Computed values

| Crystal | Space group | Method | Remark | Result |
|---|---|---|---|---|
| AuSbO2 | R-3m | r2SCAN meta-GGA | - | unit-cell volume (hexagonal axes, 12 atoms) 195.1 Å³ |
| Ir$_{2}$RuTiO$_{8}$ | Imm2 | MS-PBEl | - | volume of the conventional unit cell (24 atoms) 258.3 Å³ |
| Lu$_{8}$O$_{8}$H$_{3}$F$_{5}$ | R3m | HSE06 hybrid DFT | - | volume of the conventional unit cell (hexagonal axes) 888.0 Å³; number of atoms in the cell 72; volume per atom 12.33 Å³ |
| Pb$_{2}$Zn$_{3}$Ni$_{3}$ | Pmm2 | MACE-MPA-0 (machine-learned potential) | - | unit-cell volume 138.2 Å³; number of formula units Z 1 |
| HfZrMoTe6 | P3m1 | r2SCAN+rVV10 | - | unit cell volume 257.5 Å³; number of formula units Z 1; volume per atom 28.62 Å³ |
| NiIrS4 | P21/c | r2SCAN meta-GGA | - | unit-cell volume (Z = 2) 185.5 Å³ |
| wolframite-type NiMoO4 | P2/c | PET-OMat-S (machine-learned potential) | not the ground state | volume of the conventional unit cell 131.3 Å³; number of atoms in the cell 12 |
| NiNbSi$_{3}$ | Cmmm | vdW-DF3-opt2 | - | unit cell volume (Z = 4) 287.2 Å³; volume per atom 14.36 Å³ |